First-principles data

r²SCAN + SOC run on YCuSnS3 [#11], holes in the valence band finished: maximum PF/τ at 300 K with a Seebeck coefficient of at least 100 μV/K in magnitude = 7.6 ×10¹⁰ W/(m K² s)